DFT results

[EAM (force field)] AgPd3 in Cmmm: volume of the conventional unit cell = 121.3 Å³, number of atoms in the cell = 8
[r²SCAN+rVV10] Ba2AuO3 in C2/m: volume of the conventional unit cell = 442.6 Å³, number of formula units Z = 4, volume per atom = 18.44 Å³
[PBEsol] InAgSe2O8 in C2/m: volume of the conventional unit cell = 353.7 Å³, number of atoms in the cell = 24
[LDA] HfLiNaF6 in P312: volume of the conventional unit cell = 103.4 Å³, number of atoms in the cell = 9
[MACE-MPA-0 (machine-learned potential)] ZnAu2La3 in P4/mmm: volume of the conventional unit cell = 161.6 Å³, number of formula units Z = 1
[r2SCAN] Ag3O4 in Fm-3m: volume of the conventional unit cell (Z = 8) = 913.4 Å³, volume per atom = 16.31 Å³
[HSE06] TlNa2AsSe4 in I-42m: volume of the conventional unit cell (16 atoms) = 475.7 Å³, volume per atom = 29.73 Å³
[PBEsol] MnMo in Cmmm: volume of the conventional unit cell (Z = 2) = 52.83 Å³, volume per atom = 13.21 Å³
[PBE] K2Au in I4/mmm: volume of the conventional unit cell = 267.1 Å³, number of formula units Z = 2
[PET-OMat-S (machine-learned potential)] TiTaC2 in P-6m2: volume of the conventional unit cell = 50.88 Å³, number of atoms in the cell = 4
[r2SCAN] Al3Sc5N8 in R-3m: volume of the conventional unit cell (hexagonal axes) = 492.2 Å³, number of formula units Z = 3
[PBEsol] 3R-CaGe2 in R-3m: volume of the conventional unit cell (hexagonal axes, Z = 3) = 211.8 Å³, volume per atom = 23.53 Å³
[r²SCAN+rVV10] BaSrCd2Cr4O16 in P-4m2: volume of the conventional unit cell = 349.3 Å³, number of formula units Z = 1
[PBEsol] Ru5IrTa2Si4 in I4/mmm: volume of the conventional unit cell = 322.0 Å³, number of atoms in the cell = 24
[B3LYP] perovskite BaZrS3 in Pnma: volume of the conventional unit cell = 519.0 Å³, number of formula units Z = 4
[r2SCAN] Au2ZnIn2 in Pmmn: volume of the conventional unit cell (Z = 2) = 204.2 Å³
[LDA] elemental iron in Fm-3m (remark: doubtful): volume of the conventional unit cell = 38.50 Å³, number of atoms in the cell = 4
[rVV10] SbS2 in C2/m: volume of the conventional unit cell = 311.6 Å³, number of atoms in the cell = 12
[HSE06] Al2Mo3V3C4 in P-3m1: volume of the conventional unit cell = 137.3 Å³, number of formula units Z = 1
[r²SCAN+rVV10] SbAsTe3 in C2/m: volume of the conventional unit cell (20 atoms) = 621.4 Å³
[PBE0] Au2V in Cmcm: volume of the conventional unit cell = 204.6 Å³, number of formula units Z = 4
[LDA] titanium(II) telluride in P-6m2: volume of the conventional unit cell (2 atoms) = 39.55 Å³
[r2SCAN] In10CdCs8 in P4/nnc: volume of the conventional unit cell = 1824 Å³, number of formula units Z = 2
[PBEsol] NaLi2MoO4 in P-42c: volume of the conventional unit cell (16 atoms) = 198.5 Å³